DFT results

According to r2SCAN+rVV10, VHfSe4 (C2/m, monoclinic) has a hafnium electric field gradient (Vzz) of -10.6 ×10²¹ V/m², a quadrupole asymmetry parameter for hafnium of 0.74, an absolute value of eQV_zz/h at the hafnium nucleus of 865 MHz, a Hf NQR frequency ν_NQR (highest line) of 175 MHz, a vanadium electric field gradient (Vzz) of -2.76 ×10²¹ V/m² and a quadrupole asymmetry parameter for vanadium of 0.83.
According to r²SCAN, Ti3Zr2Pb4BaO15 (Pm, monoclinic) has a barium electric field gradient (Vzz) of 3.99 ×10²¹ V/m², a quadrupole asymmetry parameter for barium of 0.33, an absolute value of eQV_zz/h at the barium nucleus of 22.8 MHz and a Ba NQR frequency ν_NQR (highest line) of 11.6 MHz.
At the r²SCAN level, SnPt3Tl2S6 (P-3m1, trigonal) shows a thallium electric field gradient (Vzz) of -18.5 ×10²¹ V/m², a quadrupole asymmetry parameter for thallium of 0.00, a tin electric field gradient (Vzz) of 10.9 ×10²¹ V/m², a quadrupole asymmetry parameter for tin of 0.00, a sulfur electric field gradient (Vzz) of -7.50 ×10²¹ V/m² and a quadrupole asymmetry parameter for sulfur of 0.45.
According to r2SCAN+rVV10, RbLi2CuSe2 (I4/mmm) has a selenium electric field gradient (Vzz) of 9.16 ×10²¹ V/m² and a quadrupole asymmetry parameter for selenium of 0.00.
At the r2SCAN+rVV10 level, C17H13AgClN3O4S (P-1, triclinic) shows a silver electric field gradient (Vzz) of -20.5 ×10²¹ V/m², a quadrupole asymmetry parameter for silver of 0.75, a sulfur electric field gradient (Vzz) of 2.21 ×10²¹ V/m², a quadrupole asymmetry parameter for sulfur of 0.70, an absolute value of eQV_zz/h at the sulfur nucleus of 3.72 MHz and a S NQR frequency ν_NQR (highest line) of 2.00 MHz.
According to r2SCAN+U, TlUCl4 (C2/c) has a thallium electric field gradient (Vzz) of 5.71 ×10²¹ V/m² and a quadrupole asymmetry parameter for thallium of 0.32.
According to r²SCAN, YCu2Zn2 (I4/mmm) has a zinc electric field gradient (Vzz) of -3.22 ×10²¹ V/m², a quadrupole asymmetry parameter for zinc of 0.00, an absolute value of eQV_zz/h at the zinc nucleus of 9.50 MHz and a Zn NQR frequency ν_NQR (highest line) of 2.85 MHz.
At the r2SCAN+rVV10 level, SnBaSeS (P63mc, hexagonal) shows a selenium electric field gradient (Vzz) of -20.7 ×10²¹ V/m², a quadrupole asymmetry parameter for selenium of 0.00, a sulfur electric field gradient (Vzz) of 8.68 ×10²¹ V/m², a quadrupole asymmetry parameter for sulfur of 0.00, an absolute value of eQV_zz/h at the sulfur nucleus of 14.6 MHz and a S NQR frequency ν_NQR (highest line) of 7.28 MHz.
According to r2SCAN+rVV10, ZrS2 (R-3m, rhombohedral) has a zirconium electric field gradient (Vzz) of -0.36 ×10²¹ V/m², a quadrupole asymmetry parameter for zirconium of 0.00, an absolute value of eQV_zz/h at the zirconium nucleus of 1.55 MHz, a Zr NQR frequency ν_NQR (highest line) of 0.466 MHz, a sulfur electric field gradient (Vzz) of -0.21 ×10²¹ V/m² and a quadrupole asymmetry parameter for sulfur of 0.00.
According to r2SCAN+rVV10, Cu2CeCs2Se4 (C2/m, monoclinic) has a cesium electric field gradient (Vzz) of -8.93 ×10²¹ V/m², a quadrupole asymmetry parameter for cesium of 0.02, an absolute value of eQV_zz/h at the cesium nucleus of 0.741 MHz, a Cs NQR frequency ν_NQR (highest line) of 0.159 MHz, a copper electric field gradient (Vzz) of -1.29 ×10²¹ V/m² and a quadrupole asymmetry parameter for copper of 0.58.
At the r²SCAN level, MoWNb (I4mm, tetragonal) shows a molybdenum electric field gradient (Vzz) of 0.29 ×10²¹ V/m², a quadrupole asymmetry parameter for molybdenum of 0.00, an absolute value of eQV_zz/h at the molybdenum nucleus of 0.156 MHz and a Mo NQR frequency ν_NQR (highest line) of 0.047 MHz.
According to r²SCAN, AlFeSc4 (C2/c, monoclinic) has an iron electric field gradient (Vzz) of -4.02 ×10²¹ V/m², a quadrupole asymmetry parameter for iron of 0.30, an aluminum electric field gradient (Vzz) of 1.53 ×10²¹ V/m², a quadrupole asymmetry parameter for aluminum of 0.85, an absolute value of eQV_zz/h at the aluminum nucleus of 5.42 MHz and an Al NQR frequency ν_NQR (highest line) of 1.47 MHz.
According to r2SCAN+rVV10, GaSr2SiP (P21/m, monoclinic) has a phosphorus electric field gradient (Vzz) of -5.27 ×10²¹ V/m² and a quadrupole asymmetry parameter for phosphorus of 0.84.
According to r2SCAN+rVV10, CaFe(NO)(CN)5·4H2O (P-1, triclinic) has a calcium electric field gradient (Vzz) of -1.01 ×10²¹ V/m², a quadrupole asymmetry parameter for calcium of 0.40, an absolute value of eQV_zz/h at the calcium nucleus of 0.999 MHz, a Ca NQR frequency ν_NQR (highest line) of 0.211 MHz, an iron electric field gradient (Vzz) of 8.64 ×10²¹ V/m² and a quadrupole asymmetry parameter for iron of 0.08.
According to r²SCAN, OsAgAc2O8 (P-1, triclinic) has an actinium electric field gradient (Vzz) of -27.1 ×10²¹ V/m².
According to r²SCAN, Ni9TiSi2 (P4/mmm, tetragonal) has a titanium electric field gradient (Vzz) of 1.06 ×10²¹ V/m², a quadrupole asymmetry parameter for titanium of 0.00, an absolute value of eQV_zz/h at the titanium nucleus of 6.33 MHz, a Ti NQR frequency ν_NQR (highest line) of 1.36 MHz, a silicon electric field gradient (Vzz) of 0.05 ×10²¹ V/m² and a quadrupole asymmetry parameter for silicon of 0.00.